{"formula": "NbHfO₄", "sg": "I4₁md, no. 109", "xc": "GW (G0W0@HSE06)", "calculated band gap Eg [eV]": 2.1}
{"formula": "Sn₄Se₇S", "sg": "Cm, no. 8", "xc": "r²SCAN", "calculated band gap Eg [eV]": 0.8}
{"formula": "BaCeN2", "sg": "P63/mmc", "xc": "r²SCAN", "calculated band gap Eg [eV]": 0.7}
{"formula": "Ru₂Rb₄OCl₁₀", "sg": "I4/mmm, no. 139", "xc": "r²SCAN+rVV10", "calculated band gap Eg [eV]": 0.8}